Calculated properties

With PBE+D3(BJ), we obtain for monoclinic Pb₂Sn₂S₃Se₃ (C2/m, #12) a cell volume V of 498.2 Å³ and a number of atoms in the cell of 20.

Calculations on rhombohedral Mg₅ZnS₅Se (R3, #146) with DFT-PBEsol yield a unit cell volume (hexagonal axes, 36 atoms) of 808.9 Å³.